Zn3BN3 in P-6 by r²SCAN -> total magnetic moment 0.00 μB/formula unit
EuAlHO2 in P4/mmm by r²SCAN -> total magnetic moment 7.0 μB/formula unit
Y2CoIr3P4 in P-4m2 by r²SCAN -> total magnetic moment 0.00 μB/formula unit
CrTaF6 in Fm-3m by HSE06 (remark: other calculations of this phase find no net moment) -> total magnetic moment 5.00 μB/formula unit